Calculated properties

Q: What does MACE-MPA-0 (machine-learned potential) give for ZnCdSn4O6 (space group Pm)?
A: The cell volume V is 238.6 Å³, the number of atoms in the cell is 12 and the volume per atom is 19.88 Å³.

Q: What does r²SCAN+rVV10 give for PdCo2PtIn2 (space group P3m1)?
A: The unit cell volume (Z = 1) is 93.45 Å³.

Task: estimate the DFT-r2SCAN result for TaVO5 (space group P2_1/m).
Answer: unit-cell volume (Z = 2) 180.5 Å³

Q: What does DFT-r2SCAN give for Cs2Rh3Se4 (space group Fmmm)?
A: The conventional cell volume is 1029 Å³ and the number of formula units Z is 4.

Task: estimate the DFT-r2SCAN result for CaHoCuSe3 (space group Cmcm).
Answer: unit cell volume 552.5 Å³ and number of atoms in the cell 24

Task: estimate the DFT-r2SCAN result for LiGdSb2 (space group P4/nmm).
Answer: unit cell volume 199.4 Å³ and number of formula units Z 2

Task: estimate the r²SCAN+rVV10 result for WPt2S6 (space group C2/m).
Answer: conventional cell volume 356.1 Å³ and number of atoms in the cell 18

Task: estimate the DFT-PBEsol result for W3Cr5 (space group Amm2).
Answer: volume of the conventional unit cell 416.6 Å³, number of formula units Z 4 and volume per atom 13.02 Å³